Compound  Symmetry  Theory  Result
Fe2Ni5Pt4  C2/m  r²SCAN  Fe 3d electron count per atom (filled states) 6.5; mean energy of the filled iron 3d states measured from the Fermi level -3.62 eV; Ni 3d electron count per atom (filled states) 8.8; mean energy of the filled nickel 3d states measured from the Fermi level -2.12 eV; Pt 5d electron count per atom (filled states) 9.0; mean energy of the filled platinum 5d states measured from the Fermi level -3.83 eV
K4NpO2(SO4)2Cl  P2/c  r2SCAN+U  K 3p electron count per atom (filled states) 6.0; potassium 3p band centre (filled states only, valence band top at zero) -12.23 eV; Np 6d electron count per atom (filled states) 1.5; neptunium 6d band centre (filled states only, valence band top at zero) -4.16 eV; Np 5f electron count per atom (filled states) 3.9; neptunium 5f band centre (filled states only, valence band top at zero) -1.14 eV
Pd3Pt4Sn  Pmma  r²SCAN  Sn 5p electron count per atom (filled states) 2.6; mean energy of the filled tin 5p states measured from the Fermi level -4.75 eV
Cu9Au2Ge  P4/mmm  r²SCAN  Cu 3d electron count per atom (filled states) 9.8; mean energy of the filled copper 3d states measured from the Fermi level -2.97 eV; Au 5d electron count per atom (filled states) 9.7; mean energy of the filled gold 5d states measured from the Fermi level -5.21 eV; Ge 4s electron count per atom (filled states) 1.6; mean energy of the filled germanium 4s states measured from the Fermi level -9.12 eV